CuPt-ordered GaAs0.5P0.5 (space group No. 160), CB electrons
functional: r2SCAN + SOC
Seebeck coefficient α for a doping density of 1e+18/cm³ at 600 K: -553 μV K⁻¹
Seebeck coefficient α for a doping density of 1e+19/cm³ at 600 K: -363 μV K⁻¹
Seebeck coefficient α for a doping density of 1e+20/cm³ at 600 K: -202 μV K⁻¹
Seebeck coefficient α for a doping density of 1e+21/cm³ at 600 K: -93 μV K⁻¹

In2HfS3 (space group P21/m), electrons
functional: r2SCAN + SOC
remark: The undoped crystal's own electrons and holes change the coefficient by 10 μV/K or more up to 10¹⁹ per cm³ at 300 K, up to 10²⁰ at 600 K and up to 10²⁰ at 900 K, and the second set's often at heavier doping and lower temperature too. Those values hang on the gap, and on giving electrons and holes the same relaxation time. r2SCAN usually makes a gap too narrow. HSE06 gives these bands a gap of 0.11 eV
Seebeck coefficient α for a doping density of 1e+18/cm³ at 600 K: -26 μV K⁻¹
Seebeck coefficient α for a doping density of 1e+19/cm³ at 600 K: -49 μV K⁻¹
Seebeck coefficient α for a doping density of 1e+20/cm³ at 600 K: -141 μV K⁻¹
Seebeck coefficient α for a doping density of 1e+21/cm³ at 600 K: -69 μV K⁻¹